Mg3NiPd2 in No. 123
functional: r²SCAN
electronic DOS at the Fermi energy: 0.36 per eV per atom

Ti3PdC in No. 74
functional: r²SCAN
electronic DOS at the Fermi energy: 0.41 per eV per atom